DFT results

Nb2ReS4Se2 in P3m1; v2-sregTM (remark: doubtful; another spin order may be lower); net magnetic moment: 0.74 μB/formula unit
calcium magnesium fluoride Ca5Mg2F12 in #2; DFT (r2SCAN); net moment: 0.00 μB/formula unit
LiB6C in #38; r²SCAN+rVV10; magnetic moment: 0.00 μB per formula unit
platinum carbide in #166; r²SCAN+rVV10; net magnetic moment: 0.00 μB per formula unit